First-principles data

We ran r2SCAN meta-GGA on cubic ScNiAs (scandium nickel arsenide) (F-43m) (elements: metals) (remark: another defect is cheaper) and found that its minimum swap energy ΔE_swap over pairs of unlike atoms is 7.21 eV.